r2SCAN+rVV10 predicts that RbTcHCl6 (P1) has a magnitude of e²qQ/h at the Tc site of 33.9 MHz, a highest pure quadrupole resonance frequency of technetium of 5.64 MHz, a V_zz at the H nucleus of 0.83 ×10²¹ V/m², a (V_xx − V_yy)/V_zz at the H site of 0.16, a magnitude of e²qQ/h at the H site of 0.057 MHz and a highest pure quadrupole resonance frequency of hydrogen of 0.045 MHz.
r2SCAN+rVV10 predicts that Li2Ba7Pb2P12O40 (P-1) has a formation energy of -2.78 eV per atom.